DFT results

crystal  symmetry  theory  remark  calculated energy gap E<sub>g</sub> in the insulating spin channel [eV]
rhombohedral SrY<sub>6</sub>OsBr<sub>12</sub>  #148  r²SCAN+rVV10  -  1.12
Ag6PdF12  R-3  r2SCAN  -  1.16
trigonal NiCoAsO<sub>6</sub>  #163  r2SCAN  -  1.97
monoclinic Ca<sub>3</sub>ErTi<sub>4</sub>O<sub>12</sub>  #6  r²SCAN+U  4f levels left out  3.67
Ca8P5  Amm2  r²SCAN+rVV10  -  1.56
Cs3Na2ScF9  P-3m1  r2SCAN  -  7.79